First-principles data

r²SCAN+rVV10 gives rock salt SrTe (Fm3̄m) a shear modulus of 23 GPa and a Young's modulus of 58 GPa.
r²SCAN+rVV10 predicts that Ba₂Zn₁₁Mn₂As₂Te₆Se₆ (P4̄m2) has a shear modulus of 27 GPa and a Young's modulus of 70 GPa.
r²SCAN predicts that Ba₂MoO₃F₄ (Cc) has a shear modulus of 27.9 GPa, a Young's modulus of 73.1 GPa, a Poisson ratio of 0.31, a density of 5.25 g/cm³, a hydrostatic bulk modulus of 63.2 GPa and a universal anisotropy index of 0.28.
r²SCAN+U+rVV10 predicts that manganese tantalum fluoride (MnTa₂F₁₂) (P1̄) has a shear modulus of 14.4 GPa, a Young's modulus of 35.5 GPa, a Poisson ratio of 0.23, a density of 5.26 g/cm³, a hydrostatic bulk modulus of 21.6 GPa and a universal anisotropy index of 0.67.
GGA-PBEsol gives lanthanum aluminum nitride (LaAlN₂) (P2₁2₁2₁) a shear modulus of 59 GPa and a Young's modulus of 155 GPa.
r²SCAN gives tau-Ni₂₁B₆Sb₂ a shear modulus of 80 GPa and a Young's modulus of 214 GPa.
r²SCAN predicts that Sc₈CTe₃S₃ (R3̄m) has a shear modulus of 49.7 GPa, a Young's modulus of 122 GPa, a Poisson ratio of 0.22, a density of 4.33 g/cm³, a hydrostatic bulk modulus of 73.2 GPa and a universal anisotropy index of 0.29.
r²SCAN predicts that MnFeIrGa intermetallic (F4̄3m) has a shear modulus of 68.6 GPa, a Young's modulus of 181 GPa, a Poisson ratio of 0.32, a density of 11.7 g/cm³, a hydrostatic bulk modulus of 166 GPa and a universal anisotropy index of 4.2.